hybrid DFT (HSE06) gives TlLa3O6 (space group Cmc21) a volume of the unit cell of 662.4 Å³ and a number of atoms in the cell of 40.

DFT (PBE) predicts that In3Ag5 (space group Pm) has a volume of the unit cell of 163.1 Å³ and a number of atoms in the cell of 8.

DFT (r2SCAN) predicts that ZnGa4Al5 (space group Pmmm) has a volume of the unit cell (Z = 1) of 162.7 Å³.

SevenNet-l3i5 (machine-learned potential) predicts that VTaNbC3 (space group P3m1) has a volume of the unit cell of 64.06 Å³ and a number of atoms in the cell of 6.